Calculated properties

Calculations on MgCo₃SiB [P-62m] (NM calculation) with r2SCAN yield a formation energy of -0.30 eV per atom.

Calculations on Ba5Te3I4 [C2/m] with r2SCAN yield a volume of 48.4 Å3/atom.

With PBEsol, we obtain for PtGeO₂ [R-3m] a bulk modulus B_0 of 164 GPa.

Calculations on rock-salt CaS [Fm-3m] with PBEsol yield an a-axis lattice constant of 5.632 Å, a density of 2.683 g/cm^3, a mean nearest-neighbour distance of 2.816 Å, a shortest Ca nearest-neighbour distance of 2.816 Å and a longest Ca bond length in the first coordination shell of 2.816 Å. Experiment gives it a = 5.68 Å (cF8) and a density of 2.59 g/cm³ (oldhamite, cubic).